Computed values

We ran DFT (PBEsol) on In2STe2 [Imm2] and found that its unit cell volume (10 atoms) is 320.4 Å³ and its volume per atom is 32.04 Å³.

When Li8Ge2SO7 [Pm] is calculated with vdW-DF, the unit cell volume is 208.3 Å³ and the number of formula units Z is 1.

When rocksalt TaC is calculated with DFT-LDA, the unit cell volume is 85.77 Å³ and the number of atoms in the cell is 8.

We ran PET-MAD-S 1.6 (machine-learned potential) on Hf2Zr2MoWIr2 [P-4m2] and found that its unit cell volume (8 atoms) is 142.7 Å³.